Simulation summary

compound	space group	method	unit cell volume (Z = 1) [Å³]
Ti3Fe3Sn2	P-6m2	GGA-PBEsol	123.1